With r²SCAN, we obtain for spinel iron(II) orthogermanate a net magnetic moment of 1.14 μB per atom.
Calculations on MgRh2Ga2 in P4/mbm with r²SCAN yield a field gradient Vzz (Ga) of -4.51 ×10²¹ V/m², a field gradient's asymmetry (Ga) of 0.46, a quadrupole coupling size (Ga) of 18.6 MHz and a highest NQR line (Ga) of 9.64 MHz.
With time-dependent r2SCAN, we obtain for WRe6Ru in P-6m2, #187 a main peak of electron energy loss by TDDFT of 28.2 eV.
Calculations on LiTa3Ir4Sb4 in I-42m, #121 with r²SCAN yield a mean electron effective mass of 0.50 electron masses.
With r²SCAN, we obtain for Pd2AuAl2 in Cmc21 a width of hyperbolic range of 0.00 eV and a mean interband ε2 from 800 to 2500 nm of 35.
With r²SCAN, we obtain for YAs on AlP(001) an interface energy of 0.97 J/m².
Calculations on Sn2TeS in Pmc21 with r2SCAN+rVV10 shifted to the HSE06 gap yield a calculated onset above band gap of 0.93 eV, an onset of direct absorption at 10 per μm of 1.55 eV, a direct absorption at 589 nm of 54 per μm and an efficiency of an ideal solar cell 0.5 μm thick by direct absorption of 6.6 %.
With r²SCAN, we obtain for ordered LaAg2In0.5Ga1.5 in P-4m2, #115 a permittivity at 633 nm (ε1) of -6.6 and a permittivity at 633 nm (ε2) of 13.
With r²SCAN, we obtain for CuPdSe in C2/m, #12 a mean interband ε2 from 800 to 2500 nm of 30.
Calculations on Hf2IrCu in Fm-3m, #225 with r²SCAN yield a states at Fermi level with spin-orbit coupling of 0.65 per eV per atom and a cohesive energy with spin-orbit coupling of 6.19 eV/atom.
With r²SCAN, we obtain for Co3Ni12Rh in P4/mmm a resistivity times mean free path along worst axis of 8.03 ×10⁻¹⁶ Ω m² and a spin polarisation of current of 47 %.
With r2SCAN+rVV10, we obtain for FrEuZnTe3 in Cmcm, #63 a nearest neighbours (Zn–Te) of 2.64 Å, a nearest neighbours (Eu–Te) of 3.13 Å and a nearest neighbours (Fr–Te) of 3.86 Å.
With r²SCAN, we obtain for F substituting for O (5-fold site) in Li2SrTa2O7 in I4/mmm (1 in 14) (remark: doubtful) a net spin moment of the cell of 0.250 μB and a largest spin moment on one atom of 0.037 μB.
Calculations on La3MnAlS7 in P63, #173 (for T = 300 K) with r²SCAN yield a median free path (heat carriers) of 57 nm, a median speed (heat carriers) of 2.5 km/s and a median lifetime (heat carriers) of 15 ps.
Calculations on the (001) surface of LaMnSi in P4/nmm with r²SCAN (remark: on (001), nearest to La and Si) yield an energy of CH4's fragments side by side in r2SCAN of 0.30 eV.
Calculations on Pt2ZnAl in P4/mmm, #123 with GGA-PBEsol yield a bulk modulus of 208 GPa.